{"compound": "CaLaPdCu", "space_group": "Pm, #6", "method": "r2SCAN", "unit-cell parameter a [Å]": 4.049, "b lattice parameter [Å]": 4.405, "c lattice constant [Å]": 5.857, "density [g/cm³]": 5.910, "average nearest-neighbor distance [Å]": 2.888, "average distance from Cu to its 9 nearest neighbors [Å]": 3.008}
{"compound": "cesium silver bismuth bromide double perovskite", "method": "r2SCAN+D4", "formation energy per atom [eV/atom]": -1.3}
{"compound": "Ca4TiN4", "space_group": "P-1, #2", "system": "Li at the Ca position (Li_Ca), on the 2i (0.26, 0.77, 0.52) site", "method": "DD-RSH-CAM", "(-/0) level relative to the valence band maximum [eV]": 0.82, "(-/0) level's depth below the conduction band minimum [eV]": 2.02}
{"compound": "In0.4375Ga0.5625As0.25P0.75/GaAs, (001) orientation, at the in-plane lattice constant of Al0.3125Ga0.6875As", "method": "HSE06 with spin–orbit coupling", "ΔEc (GaAs relative to In0.4375Ga0.5625As0.25P0.75) [eV]": -0.0565, "ΔEv (In0.4375Ga0.5625As0.25P0.75 relative to GaAs) [eV]": -0.297, "calculated band gap of In0.4375Ga0.5625As0.25P0.75 [eV]": 1.65, "calculated band gap of GaAs [eV]": 1.29}